DFT results

Within r²SCAN+rVV10, Zr-doped SiO2 glass (13 cation % Zr) (remark: a learned potential made the glass; the cells have voids; this method failed its lab check; its conductivities tend to be low) is found to have an Allen-Feldman thermal conductivity at 600 K of 0.998 W m⁻¹ K⁻¹. Within r²SCAN+rVV10, Se-Ge-As glass (40 at.% Ge and 17 at.% As, balance Se) (remark: a learned potential made the glass; this method failed its lab check; its conductivities tend to be low) is found to have an Allen-Feldman thermal conductivity at 100 K of 0.166 W m⁻¹ K⁻¹, an Allen-Feldman thermal conductivity at 150 K of 0.179 W m⁻¹ K⁻¹, an Allen-Feldman thermal conductivity at 200 K of 0.184 W m⁻¹ K⁻¹, an Allen-Feldman thermal conductivity at 250 K of 0.187 W m⁻¹ K⁻¹, an Allen-Feldman thermal conductivity at 400 K of 0.190 W m⁻¹ K⁻¹ and an Allen-Feldman thermal conductivity at 500 K of 0.191 W m⁻¹ K⁻¹. SiLaZrON glass (18.9 at.% Si, 14.8 at.% La, 4.2 at.% Zr, 49.7 at.% O and 12.4 at.% N) was studied in r²SCAN+rVV10 (remark: a learned potential made the glass; this method failed its lab check; its conductivities tend to be low), where its Allen-Feldman thermal conductivity at 600 K equals 0.766 W m⁻¹ K⁻¹. ZTO glass (Sn:Zn = 62:38) was studied in r²SCAN+rVV10 (remark: a learned potential made the glass; this method failed its lab check; its conductivities tend to be low), where its Allen-Feldman thermal conductivity at 600 K equals 0.906 W m⁻¹ K⁻¹. Within r²SCAN+rVV10, amorphous Sb19As9Te65Se7 (remark: a learned potential made the glass; this method failed its lab check; its conductivities tend to be low) is found to have an Allen-Feldman thermal conductivity at 100 K of 0.140 W m⁻¹ K⁻¹, an Allen-Feldman thermal conductivity at 150 K of 0.145 W m⁻¹ K⁻¹, an Allen-Feldman thermal conductivity at 200 K of 0.146 W m⁻¹ K⁻¹, an Allen-Feldman thermal conductivity at 250 K of 0.147 W m⁻¹ K⁻¹, an Allen-Feldman thermal conductivity at 400 K of 0.148 W m⁻¹ K⁻¹ and an Allen-Feldman thermal conductivity at 500 K of 0.149 W m⁻¹ K⁻¹. B0.608N0.392:H glass (26 at.% H, density 2.031 g/cm³) was studied in r²SCAN+rVV10 (remark: a learned potential made the glass; this method failed its lab check; its conductivities tend to be low), where its Allen-Feldman thermal conductivity at 100 K equals 0.360 W m⁻¹ K⁻¹, its Allen-Feldman thermal conductivity at 150 K equals 0.585 W m⁻¹ K⁻¹, its Allen-Feldman thermal conductivity at 200 K equals 0.787 W m⁻¹ K⁻¹, its Allen-Feldman thermal conductivity at 250 K equals 0.960 W m⁻¹ K⁻¹, its Allen-Feldman thermal conductivity at 400 K equals 1.32 W m⁻¹ K⁻¹ and its Allen-Feldman thermal conductivity at 500 K equals 1.46 W m⁻¹ K⁻¹. Te-In-Ga glass (8 at.% In and 5 at.% Ga, balance Te) was studied in r²SCAN+rVV10 (remark: a learned potential made the glass; this method failed its lab check; its conductivities tend to be low), where its Allen-Feldman thermal conductivity at 600 K equals 0.133 W m⁻¹ K⁻¹. amorphous La50Hf40Bi10 oxide was studied in r²SCAN+rVV10 (remark: a learned potential made the glass; this method failed its lab check; its conductivities tend to be low), where its Allen-Feldman thermal conductivity at 600 K equals 0.805 W m⁻¹ K⁻¹.